At the PBEsol+DMFT at 600 K with a U on the anions, paramagnetic, at long wavelengths level, Mn2V3O8 [Pca2_1] (double counting: following, bands: pbesol, kelvin: 600, wavelength: 633) shows a long-wave refractive index by DMFT of 2.43.
According to r²SCAN+DMFT at 600 K with no U on the anions, paramagnetic, at long wavelengths, HgNiMn2O6 [R-3] (double counting: following, bands: r2scan, kelvin: 600, wavelength: 633) has a long-wave refractive index by DMFT of 2.71.